Compound & Space group & Theory & Result \\
\hline
indium beta-alumina (InAl$_{11}$O$_{17}$) & - & HSE06 & volume of the unit cell (Z = 2) 619.4 Å³ \\
Be4Si2O7(OH)2 & Imm2 & r2SCAN+rVV10 & conventional cell volume 333.9 Å³; number of atoms in the cell 34 \\
sulfur (S) & Pm$\bar{3}$m & r2SCAN+rVV10 & unit cell volume 16.78 Å³; number of atoms in the cell 1 \\
TiRhCoCu & F-43m & LDA & unit cell volume 194.6 Å³; number of formula units Z 4 \\
BaZn$_{2}$Sn intermetallic & R$\bar{3}$m & SevenNet-0 (machine-learned potential) & unit cell volume (hexagonal axes) 323.7 Å³; number of formula units Z 3 \\
cadmium chloride (CdCl$_{2}$) & R$\bar{3}$m & LDA & cell volume (hexagonal axes, 9 atoms) 205.2 Å³ \\
MnZn$_{3}$ intermetallic & Pm$\bar{3}$m & MACE-MPA-0 (machine-learned potential) & unit cell volume 56.51 Å³; number of formula units Z 1 \\
Be2Si2SbP3 & C2 & r2SCAN & cell volume V 294.6 Å³; number of atoms in the cell 16 \\
gadolinium lanthanum oxide GdLaO$_{3}$ & P3m1 & SevenNet-0 (machine-learned potential) & unit cell volume (5 atoms) 77.75 Å³; volume per atom 15.55 Å³ \\
platinum germanide Pt$_{3}$Ge$_{2}$ & Cmcm & PBEsol & cell volume 319.7 Å³; number of formula units Z 4 \\
Hg2Ca2AsSb & P4mm & PBE & conventional cell volume 193.9 Å³; number of atoms in the cell 6 \\
lanthanum palladium tin germanide La$_{3}$PdSn$_{3}$Ge$_{2}$ & P$\bar{6}$2m & PBEsol & volume of the conventional unit cell (Z = 1) 221.3 Å³ \\
BaMgAl3 & I-4m2 & PBEsol & conventional cell volume 244.3 Å³; number of formula units Z 2 \\
Ti$_{3}$Co$_{2}$PtGeSi$_{2}$ & Amm2 & PET-OMat-S (machine-learned potential) & unit-cell volume (18 atoms) 251.3 Å³; volume per atom 13.96 Å³ \\
SrMnTeO$_{6}$ & P312 & r2SCAN+U & volume of the conventional unit cell 121.4 Å³; number of atoms in the cell 9 \\
B2 YAl & - & PBEsol & cell volume (2 atoms) 45.23 Å³ \\
ordered AgAlSe$_{0.5}$S$_{1.5}$ & C2 & LDA & unit cell volume 334.4 Å³; number of atoms in the cell 16; volume per atom 20.90 Å³ \\
La$_{3}$RuPb intermetallic & Cmcm & r2SCAN & volume of the conventional unit cell (20 atoms) 645.8 Å³ \\
CsIrS2 & R3m & r2SCAN+rVV10 & volume of the unit cell (hexagonal axes, 12 atoms) 266.1 Å³ \\
potassium iron bromide K$_{2}$Fe$_{2}$Br$_{7}$ & P$\bar{1}$ & r2SCAN+U+rVV10 & unit cell volume 728.2 Å³; number of atoms in the cell 22 \\
barium nickel niobium oxide Ba$_{3}$Ni$_{2}$NbO$_{9}$ & Cm & r2SCAN+U & unit cell volume 409.8 Å³; number of formula units Z 2 \\
La3MgAg4 & P4/mmm & r2SCAN & unit cell volume 202.6 Å³; number of atoms in the cell 8 \\
Nb$_{2}$Ga intermetallic & I4/mmm & PBEsol & cell volume (Z = 2) 100.2 Å³ \\
lanthanum manganese iodide La$_{2}$MnI & Fd$\bar{3}$m & PBE & volume of the conventional unit cell 2088 Å³; number of formula units Z 16 \\
B20-type manganese monogermanide & - & PBEsol & cell volume V 102.6 Å³; number of formula units Z 4 \\
gallium bismuth antimonide Ga$_{4}$BiSb$_{3}$ & I$\bar{4}$2m & PBE & unit-cell volume 493.3 Å³; number of atoms in the cell 16 \\
Cu$_{2}$ScLaO$_{4}$ & C2/m & r2SCAN & volume of the conventional unit cell (16 atoms) 248.7 Å³; volume per atom 15.55 Å³ \\
Li$_{2}$Ga$_{2}$Se$_{3}$S & Fmm2 & r2SCAN & volume of the conventional unit cell 663.5 Å³; number of formula units Z 4 \\
strontium gold tin fluoride SrAuSnF$_{7}$ & P$\bar{1}$ & r2SCAN & volume of the unit cell 602.4 Å³; number of formula units Z 4; volume per atom 15.06 Å³ \\
cesium rubidium indium bromide CsRbInBr$_{5}$ & Pmmm & PET-MAD-S 1.6 (machine-learned potential) & conventional cell volume 318.9 Å³; number of formula units Z 1 \\
copper palladium fluoride CuPdF$_{4}$ & P2$_{1}$/c & r2SCAN & unit cell volume 157.1 Å³; number of formula units Z 2 \\
Fe$_{5}$Pt$_{4}$Ni intermetallic & P4/mmm & HSEsol & unit-cell volume 133.6 Å³; number of formula units Z 1 \\